Ta2V3Fe (space group R-3m, no. 166)
functional: r2SCAN meta-GGA
antiferromagnetic transition temperature: 176 K
molecular-field ordering temperature: 223 K
total magnon bandwidth W_mag: 111 meV
maximum magnon velocity: 22 km s⁻¹

ScHfSi4 (space group Amm2, no. 38)
functional: r2SCAN meta-GGA
Sc-3d N(EF) per eV per Sc atom: 0.40
Hf-5d N(EF) per eV per Hf atom: 0.36
Si-3p N(EF) per eV per Si atom: 0.14

tungsten mononitride (WN) (space group P6_3mc, no. 186)
functional: r2SCAN meta-GGA
length of lattice vector a: 5.723 Å
c lattice constant: 5.755 Å

Cr2Pd9Cu (space group P4/mmm)
functional: r2SCAN meta-GGA
K0: 171 GPa

Zr2CuAl2 (space group C2/m, no. 12)
functional: r2SCAN meta-GGA
K0: 120 GPa

PtCu3Al (space group Imm2)
functional: TM
electronic DOS in a window of about ±0.2 eV centered on the Fermi energy: 0.314 states/eV per atom

Ti2VAl3 (space group Cmmm, no. 65)
functional: r2SCAN meta-GGA
molecular-field ordering temperature: 788 K
Curie–Weiss temperature: -343 K

Sc4RuNi (space group I422), at 4 GPa
functional: r2SCAN meta-GGA
electronic DOS in a window of about ±0.2 eV centered on the Fermi energy: 1.013 states/eV per atom
modulus of rigidity (Hill average): 24.16 GPa
polycrystalline Young's modulus (Hill): 67.49 GPa
elastic stiffness coefficient c11: 157.2 GPa
elastic stiffness coefficient c12: 110.4 GPa
elastic stiffness coefficient c13: 64.17 GPa

Pd3Sn2Sb (space group Cmcm)
functional: r2SCAN meta-GGA
imaginary part of the dielectric constant due to interband transitions at 0.5 eV: 105
imaginary part of the dielectric constant due to interband transitions at 0.75 eV: 48
imaginary part of the dielectric constant due to interband transitions at 1 eV: 31
imaginary part of the dielectric constant due to interband transitions at 1.25 eV: 21
imaginary part of the dielectric constant due to interband transitions at 1.5 eV: 19
imaginary part of the dielectric constant due to interband transitions at 2 eV: 14

Sr2WO5 (space group Pnma, no. 62), hole transport
functional: r2SCAN + spin-orbit coupling
maximum PF/τ at 300 K: 10 ×10¹⁰ W/(m K² s)
maximum PF/τ at 600 K: 13 ×10¹⁰ W/(m K² s)
maximum PF/τ at 900 K: 13 ×10¹⁰ W/(m K² s)

ScHf2CuAu2Zn3 (space group Amm2, no. 38)
functional: r2SCAN meta-GGA
maximum ρλ over the transport axes: 35.3 ×10⁻¹⁶ Ω m²

glassy Al29.4Ba13.2O57.4
functional: r2SCAN+rVV10
remark: a learned potential made the glass
volumetric mass density: 3.895 g/cm³
modulus of elasticity in tension: 72.232 GPa
average cation coordination: 5.019
average distance between bonded atoms: 2.225 Å
energy of formation: -3.256 eV/atom

ferroelectric sodium nitrite
functional: DFT-LDA
rigidity modulus μ of the isotropic aggregate: 13.0 GPa
Young's modulus (isotropic average): 34.7 GPa
ν_iso: 0.337
elastic stiffness coefficient c11: 41.6 GPa
elastic stiffness coefficient c12: 31.2 GPa
elastic stiffness coefficient c13: 13.0 GPa

NaGeAs (space group P3m1, no. 156)
functional: DFT (PBEsol)
remark: doubtful
static relative permittivity: 18.6

Zr2Pt2AlSb (space group I-42d)
functional: r2SCAN meta-GGA
αh: 0.524
hole polaron binding energy: 14 meV
average LO phonon energy: 26 meV

Cs2Sn2PSb (space group P3m1)
functional: SOGGA11
lowest q = 0 optical phonon frequency ν_opt (minus sign if imaginary): 23.05 1/cm

LaTiVO6 (space group P3)
functional: r2SCAN meta-GGA
electron effective mass m*: 18.00 mₑ

Sc2RuMg (space group P4/mmm), at 1.5 GPa
functional: DFT (PBEsol)
remark: without LO-TO splitting
highest phonon wavenumber at q = 0 (without LO–TO splitting): 289 1/cm

C18N2S2Br2F10 (space group P2_1/c, no. 14)
functional: r2SCAN+rVV10
enthalpy of formation: -0.45 eV/atom

C10H12N2NiO6S2 (space group P-1)
functional: r2SCAN+rVV10
rigidity modulus: 13.8 GPa
modulus of elasticity in tension: 35.8 GPa
Poisson coefficient: 0.30
ρ_calc: 2.04 g/cm³
bulk modulus: 22.4 GPa
universal anisotropic index: 5.1

TlAg2InBr6 (space group R3)
functional: r2SCAN+rVV10 shifted to the HSE06 gap
refractive index for 589 nm light polarised normal to the c axis: 2.21
refractive index nc at 589 nm: 2.20

LiBa2Pb6 (space group Fm-3m, no. 225)
functional: r2SCAN meta-GGA
minimum lithium–lead bond distance d_min: 2.95 Å
minimum barium–lead bond distance d_min: 3.73 Å

TiTa5Nb2 (space group I4/mmm, no. 139)
functional: r2SCAN meta-GGA
bare plasma frequency ωpl: 7.21 eV
rms Fermi velocity ⟨v_F²⟩^(1/2): 5.10 ×10⁵ m/s
product of resistivity and mean free path: 5.17 ×10⁻¹⁶ Ω m²
minimum plasma energy ħω_p: 7.14 eV
largest principal value of ωp: 7.34 eV
figure of merit ρλ along the optimal transport axis: 4.97 ×10⁻¹⁶ Ω m²

Y2Mg2Zn15 (space group R-3m, no. 166)
functional: r2SCAN meta-GGA
electronic DOS at the Fermi energy: 0.23 per eV per atom